First-principles data

ZnC2O4 [P21/c] by r2SCAN -> phonon contribution to the entropy (T = 50 K) 9.8 J/(mol K), phonon contribution to the entropy (T = 100 K) 32.9 J/(mol K), phonon contribution to the entropy (T = 200 K) 77.7 J/(mol K), phonon contribution to the entropy (T = 298 K) 114.8 J/(mol K), phonon contribution to the entropy (T = 600 K) 200.9 J/(mol K), phonon contribution to the entropy (T = 1000 K) 277.2 J/(mol K)
6H-perovskite Ba3YRu2O9 by r2SCAN -> phonon contribution to the entropy (T = 50 K) 36 J/(mol K), phonon contribution to the entropy (T = 100 K) 114 J/(mol K), phonon contribution to the entropy (T = 200 K) 258 J/(mol K), phonon contribution to the entropy (T = 298 K) 372 J/(mol K), phonon contribution to the entropy (T = 600 K) 604 J/(mol K), phonon contribution to the entropy (T = 1000 K) 789 J/(mol K)